[r2SCAN+rVV10] amorphous Zn63Ga20In17 oxide (remark: a learned potential made the glass): density = 5.723 g/cc, E-modulus = 94.098 GPa, average cation coordination number = 4.410, average nearest-neighbor bond length = 1.996 angstrom, energy of formation ΔE_f = -1.684 eV per atom